DFT results

We ran PET-OMAD-S (machine-learned potential) on otavite (cadmium(II) carbonate) (R-3c) (pressure: 6 GPa) and found that its direction-averaged lattice contribution to the thermal conductivity at 300 K is 3.762 W/m·K, its in-plane (⊥ c) lattice thermal conductivity at 300 K is 3.663 W/m·K, its c-axis lattice thermal conductivity at 300 K is 3.960 W/m·K and its κ_l,avg (300 K, no isotope scattering) is 3.784 W/m·K.